## Sc2CoIn in P4/mmm, -1.5% biaxial strain in the (100) plane, other dimensions held
hybrid DFT (HSE06) results
lowest zone-centre optic mode frequency (negative when imaginary): 128.7 1/cm

## W3NiB3 in Cmcm
DFT (r2SCAN) results
plasma energy ħω_p: 4.20 eV
v_F,rms: 4.98 ×10⁵ m/s
resistivity–mean free path product (ρλ): 14.9 ×10⁻¹⁶ Ω m²
lowest plasma frequency ω_p: 3.86 eV
plasma frequency along the direction where it is highest: 4.39 eV
resistivity–mean free path product along the best axis: 13.4 ×10⁻¹⁶ Ω m²

## rhombohedral SrCaPt3Zn in R3m, No. 160, under 5 GPa
revTPSS results
theoretical energy band gap: 0.00 eV

## orthorhombic CdPt2Ru3O12 in Cmmm, No. 65
DFT (r2SCAN) results
formation energy: -0.92 eV/atom

## monolayer InSe on Co(0001)
r²SCAN+rVV10 results
unrelaxed interfacial cleavage energy: 0.923 J/m²
interlayer distance: 2.327 angstrom
contact work function: 5.181 eV
sheet-induced vacuum level shift: -0.755 eV

## monoclinic Mg2Mn2S3Te in Pm, No. 6
DFT (r2SCAN) results
theoretical min. direct gap: 1.634 eV

## BaZn2Si2O7 in Cmcm, (111) surface, ending in Ba over 2 O, from the bulk band edges
DFT (r2SCAN) results
surface IP: 5.74 eV

## BaSrCdAsP in Cmc21
hybrid DFT (HSE06) results
theoretical energy band gap: 1.37 eV

## cubic Ba2YTaS6 in Fm-3m, No. 225
r²SCAN+rVV10 results
electron occupation of the 5p subshell per barium atom: 6.0
barycentre of the filled part of the Ba 5p band referenced to the valence band edge E_v: -12.96 eV
electron occupation of the 4d subshell per yttrium atom: 2.1
electron occupation of the 5d subshell per tantalum atom: 3.5
electron occupation of the 3p subshell per sulfur atom: 4.9
barycentre of the filled part of the S 3p band referenced to the valence band edge E_v: -2.32 eV

## orthorhombic Mn5Co6In in Cmmm, No. 65
DFT (PBEsol) results
electron spin polarization in an energy window around E_F: 66.88 %
highest spin moment of any atom: 2.962 Bohr magnetons

## monoclinic Pd6Ag5Sn in P2/m, No. 10
DFT (r2SCAN) results
mean imaginary part of the interband dielectric function from 800 to 2500 nm: 31

## ilmenite NiTiO3, (10-14)-oriented surface, outermost layer O, subsurface 2 O, from the bulk band edges
r²SCAN+U results
surface IP: 7.16 eV